Simulation summary

We ran r2SCAN+U+rVV10 on TlAgMnBr5 (C2/c) and found that its average volume of thallium atoms by Bader partitioning is 32.5 Å³, its average volume of silver atoms by Bader partitioning is 23.5 Å³, its average volume of manganese atoms by Bader partitioning is 11.4 Å³ and its average volume of bromine atoms by Bader partitioning is 34.8 Å³.

When BaMg2MnSe4 (Cmcm) is calculated with r2SCAN+rVV10, the average volume of barium atoms by Bader partitioning is 26.4 Å³, the average volume of magnesium atoms by Bader partitioning is 6.5 Å³, the average volume of manganese atoms by Bader partitioning is 13.1 Å³ and the average volume of selenium atoms by Bader partitioning is 35.7 Å³.

We ran DFT-r2SCAN on V4RuIr5 (P4/mmm) and found that its average volume of vanadium atoms by Bader partitioning is 9.2 Å³, its average volume of ruthenium atoms by Bader partitioning is 12.9 Å³ and its average volume of iridium atoms by Bader partitioning is 17.4 Å³.

We ran DFT-r2SCAN on Sc2BiSe (R-3m) and found that its average volume of scandium atoms by Bader partitioning is 12.2 Å³, its average volume of bismuth atoms by Bader partitioning is 38.6 Å³ and its average volume of selenium atoms by Bader partitioning is 31.2 Å³.